DFT results

Within r2SCAN+rVV10, strontium copper antimonide (SrCu2Sb2) (#129) is found to have a unit-cell volume (Z = 2) of 220.8 Å³ and a volume per atom of 22.08 Å³.
Within DFT (PBE), lanthanum osmium nickel boride (La7Os2Ni2B9) (#12) is found to have a unit cell volume (Z = 2) of 791.2 Å³.
Li2 S4 Si1 Sn1 (#121) was studied in r2SCAN+rVV10, where its unit-cell volume equals 313.9 Å³ and its number of formula units Z equals 2.
Within DFT (r2SCAN), strontium rhodium ruthenium oxide (Sr8Rh3RuO16) (#82) is found to have a cell volume (Z = 2) of 767.8 Å³.